Computed values

Formula	Space group	Case	Theory	Remark	Result
Mg6Zn2CN	P4/mmm	-0.8% biaxial strain in the (100) plane	PBE+D3	-	electronic DOS in a window of about ±0.2 eV centered on the Fermi energy 0.329 states/eV per atom
AlIrAgCu	P3m1	on the lattice of RuIrAgCu	DFT-r2SCAN	-	electronic DOS in a window of about ±0.2 eV centered on the Fermi energy 0.390 states/eV per atom; ⟨v$_{F}$⟩ 6.663 10⁵ m/s; polarization-averaged intraband plasma energy 6.383 eV; intraband plasma energy for polarisation parallel to the basal plane 6.506 eV; bare c-axis plasma frequency ω$_{p}$,c 6.130 eV; directionally averaged resistivity–mean free path product 9.688 10⁻¹⁶ Ω m²
WNb$_{2}$CN$_{2}$	No. 156	-	DFT-r2SCAN	-	electronic DOS in a window of about ±0.2 eV centered on the Fermi energy 0.143 states/eV per atom; G$_{Hill}$ 235.5 GPa; E$_{Hill}$ 576.2 GPa; stiffness matrix element C11 626.3 GPa; stiffness matrix element C12 231.0 GPa; stiffness matrix element C13 147.8 GPa
SnCd$_{2}$SSe$_{2}$	No. 107	-	DFT-r2SCAN	doubtful	electronic DOS in a window of about ±0.2 eV centered on the Fermi energy 0.119 states/eV per atom